Simulation summary

compound & space group & method & result \\
\hline
tetragonal ZrHfSn2O6 & P4/mmm, no. 123 & SevenNet-l3i5 (machine-learned potential) & volume of the unit cell 145.1 Å³; number of atoms in the cell 10 \\
GeNb2MoS6 & P63/mcm & r2SCAN+rVV10 & volume of the unit cell 382.2 Å³; number of atoms in the cell 20; volume per atom 19.11 Å³ \\
trigonal TaCs2Cl6 & P-3m1, no. 164 & MACE-MPA-0 (machine-learned potential) & volume of the unit cell 298.1 Å³; number of formula units Z 1; volume per atom 33.12 Å³ \\
orthorhombic CeCsTeCl2 & Cmcm, no. 63 & r2SCAN+rVV10 & volume of the unit cell 761.4 Å³; number of formula units Z 4 \\
monoclinic SnNiCu2O4 & P2/m, no. 10 & HSE06 & volume of the unit cell 97.83 Å³; number of atoms in the cell 8; volume per atom 12.23 Å³ \\
AlRhZrO5 & P21/c & r2SCAN & volume of the unit cell 666.9 Å³; number of formula units Z 8; volume per atom 10.42 Å³ \\
tetragonal WSrS4 & I4_1/a, no. 88 & r2SCAN+SOC & volume of the unit cell 634.6 Å³; number of atoms in the cell 24; volume per atom 26.44 Å³ \\
Cu2GaBS4 & I-4 & r2SCAN+D4 & volume of the unit cell (Z = 2) 256.9 Å³; volume per atom 16.06 Å³ \\